Formula, Space group, Theory, Harmonic vibrational heat capacity at 298 K calculated with r2SCAN [J/(mol K)], experiment
β-Al2TiO5, Cmcm, "r²SCAN, harmonic, at constant volume", 134.4, heat capacity = 136.4 J/(mol K) (298 K)
AcNi2, P6/mmm, "r²SCAN, harmonic, at constant volume", 72.3, -
MgGeO2(OH)2, Cm, "r²SCAN+rVV10, harmonic, at constant volume", 110.4, -
La5Se4I, R-3m, "r²SCAN, harmonic, at constant volume", 242, -